DFT results

La-Y-Mg-Ir compound LaY2Mg3Ir3 (Amm2), 193Ir Mössbauer spectrum | r2SCAN meta-GGA | mean isomer shift against Ir metal: 2.11 mm/s
Ho5Ir3 (P4/ncc), 193Ir Mössbauer spectrum | r2SCAN meta-GGA | mean isomer shift against Ir metal: 2.54 mm/s
Sc-Ir-In compound Sc4Ir3In (P4/mmm), 193Ir Mössbauer spectrum | r2SCAN meta-GGA | mean isomer shift against Ir metal: 1.21 mm/s
Fe-Ir-Al compound FeIr4Al5 (P4/mmm), 193Ir Mössbauer spectrum | r2SCAN meta-GGA | mean isomer shift against Ir metal: -0.38 mm/s